DFT results

Mg2CoRh5B2 (P4/mbm), dilute Cu solute
functional: r2SCAN
remark: it replaces Co; with a chemical potential of -0.5 eV for the replaced atom
heat of solution from its element: -0.67 eV

chalcopyrite AGSe, gallium antisite on the silver site
functional: r2SCAN+rVV10 with HSE06 band edges
remark: further charges may be stable
emission width at 300 K (hole capture at charge +1): 0.34 eV

Hf₅Al₃N (101̄0) (P6₃/mcm)/CdP₂ (100) (Pna2₁) interface
functional: r2SCAN+rVV10
remark: this method failed a lab check: work of separation
work of separation: 1.53 J/m²

Ba₄YBi₂NbO₁₂ (P2/m, no. 10), gap: G0W0
functional: the Bethe-Salpeter equation (on r2SCAN's bands)
binding energy of the lowest singlet exciton by the Bethe-Salpeter equation: 0.406 eV
separation of the first bright exciton from the lowest singlet: 0.000 meV
separation of the lowest singlet from the first that isn't dark: 0.000 meV
total oscillator strength of the first bright exciton: 1.39 per nm³
best-polarised oscillator strength of the first bright exciton: 4.2 per nm³
height of the lowest singlet exciton above the lowest triplet: 88.8 meV

Hf₂NiAs₂ (P6₃/mmc, no. 194)
functional: r2SCAN
colour CIELAB (L*): 79
colour CIELAB (a*): -2
colour CIELAB (b*): 11
colour CIELAB (C*): 11

HgZn3Te4 (Pmn21), interstitial Zn, in the growth that favours it most
functional: r2SCAN+rVV10 with HSE06 band edges
remark: further charges may be stable
formation energy with Fermi level at valence band top (charge +2): 0.98 eV
formation energy with Fermi level at valence band top (charge +1): 1.65 eV
formation energy with Fermi level at valence band top (charge 0): 2.43 eV

InGaO₃ (Pna2₁, no. 33)
functional: HSE06
computed band gap: 3.3 eV
observed: InGaO3 (β-Ga2O3 type, C2/m): band gap = 3.3 eV (approximate)

PtAgTlH₆ (P312, no. 149)
functional: r2SCAN
hole mass (in the ab plane): 0.68 m_e
hole mass (along c): 0.61 m_e

Ag₂In₂TeSe₃ (C2, no. 5)
functional: HSE06
lattice constant a: 13.57 Å
lattice constant b: 6.229 Å
lattice constant c: 6.295 Å
density: 5.662 g/cm³
mean distance to the nearest neighbour: 2.649 Å
β of the conventional cell: 116.8 °

Li2CdSnS4 (Pmn21), Al on Sn's site, in the growth that favours it most
functional: r2SCAN with HSE06 band edges
formation energy with Fermi level in mid gap: 0.52 eV

KAsP₂O₈ (P3̄, no. 147)
functional: r2SCAN
electrons per atom (filled shells, K 3p): 6.0
band centre from the valence band top (filled shells, K 3p): -10.36 eV
electrons per atom (filled shells, As 4s): 0.6
band centre from the valence band top (filled shells, As 4s): -11.62 eV
electrons per atom (filled shells, As 4p): 1.2
band centre from the valence band top (filled shells, As 4p): -7.90 eV

SrSbH (P2₁/m, no. 11)
functional: r2SCAN+D3(BJ)-ATM+SOC
volume: 26 Å³ per atom

LiMoS₂ (P1̄, no. 2)
functional: r2SCAN + SOC
remark: The undoped crystal's own electrons and holes change the coefficient by 10 μV/K or more up to 10¹⁹ per cm³ at 900 K, and the second set's often at heavier doping and lower temperature too. Those values hang on the gap, and on giving electrons and holes the same relaxation time. r2SCAN usually makes a gap too narrow. HSE06 gives these bands a gap of 1.59 eV
undoped conductivity over relaxation time (best conducting, 600 K): 0.00047 ×10¹⁸ per Ω m s
undoped conductivity over relaxation time (best conducting, 900 K): 0.027 ×10¹⁸ per Ω m s
undoped conductivity over relaxation time (second, 600 K): 0.00020 ×10¹⁸ per Ω m s
undoped conductivity over relaxation time (second, 900 K): 0.011 ×10¹⁸ per Ω m s
undoped conductivity over relaxation time (third, 600 K): 7.6e-05 ×10¹⁸ per Ω m s
undoped conductivity over relaxation time (third, 900 K): 0.0046 ×10¹⁸ per Ω m s

YNbAsO (P4/nmm, no. 129)
functional: PBEsol
volume: 17 Å³ per atom

Y12Pt6In (Im-3)
functional: r2SCAN
density: 7.83 g/cm³

(110) Zn₂SnSiP₄ surface (I4̄, no. 82)
functional: r2SCAN+rVV10
surface energy: 1.0 J/m²